{"compound": "C15 ZrCo2", "space_group": "Fd-3m", "method": "r2SCAN0", "remark": "in its own antiferromagnetic order", "total spin moment [μB/formula unit]": 0.00}
{"compound": "ScZrPt2", "space_group": "Amm2", "method": "DFT (r2SCAN)", "total spin moment [μB/formula unit]": 0.00}
{"compound": "InSbSe3", "space_group": "Pnma, orthorhombic", "method": "r2SCAN+rVV10", "total spin moment [μB/formula unit]": 0.00}
{"compound": "Ra2ScRh3", "space_group": "Immm", "method": "DFT (r2SCAN)", "total spin moment [μB/formula unit]": 0.00}